| compound | symmetry | method | result |
|---|---|---|---|
| GeI₃ | R3̄ | LDA | unit cell volume (hexagonal axes) 901.4 Å³; number of atoms in the cell 24 |
| Ca₃GaAs₃ | Pnma | r²SCAN | unit cell volume (Z = 4) 685.7 Å³ |
| MgHf₂N₃I | P4/mmm | PET-OMat-S (machine-learned potential) | unit cell volume (Z = 1) 105.9 Å³ |
| GaS | R3̄m | r2SCAN+rVV10 | unit cell volume (hexagonal axes, Z = 6) 259.0 Å³ |
| Th3Ga2S2 | Immm | r²SCAN | unit cell volume 355.9 Å³; number of formula units Z 2; volume per atom 25.42 Å³ |
| NiAs-type NbS | - | HSE06 | unit cell volume 60.99 Å³; number of atoms in the cell 4 |
| body-centered cubic Mo | - | rev-vdW-DF2 | unit cell volume (2 atoms) 31.47 Å³ |
| RhPt₂Zn | R3̄m | PBEsol | unit cell volume (hexagonal axes, Z = 3) 170.7 Å³ |
| HgW₂SeS₃ | P2/m | r²SCAN | unit cell volume 292.9 Å³; number of formula units Z 2 |
| YRh₅SnP₂ | P4/mmm | r²SCAN | unit cell volume (Z = 1) 138.6 Å³ |
| LuSc₃O₆ | Ia3̄ | PBE0 | unit cell volume 990.4 Å³; number of atoms in the cell 80; volume per atom 12.38 Å³ |
| Sr₃Cu₂Zn₂P₄ | P3̄m1 | r2SCAN+rVV10 | unit cell volume 223.7 Å³; number of atoms in the cell 11; volume per atom 20.34 Å³ |
| Mg₂Si₂PSb₃ | C2 | r2SCAN+D3(BJ) | unit cell volume 433.1 Å³; number of formula units Z 2; volume per atom 27.07 Å³ |
| IrCu | R3̄m | MACE-MPA-0 (machine-learned potential) | unit cell volume (hexagonal axes) 80.30 Å³; number of atoms in the cell 6; volume per atom 13.38 Å³ |
| Ag₂In | P6₃/mmc | MACE-MPA-0 (machine-learned potential) | unit cell volume (6 atoms) 118.7 Å³ |
| Ga4As2PBi | P-42m | LDA | unit cell volume 190.5 Å³; number of atoms in the cell 8 |